Computed values

Q: What does r2SCAN give for PdGa3 [Pnma, orthorhombic]?
A: The unscreened intraband plasma energy is 5.78 eV, the minimum unscreened plasma energy over polarizations is 5.41 eV, the first (lowest) plasmon energy is 14.52 eV, the −ε1/ε2 at 633 nm is 0.34, the solar-weighted absorptance of an optically thick sample is 30 % and the VLT (10 nm film) is 14 %.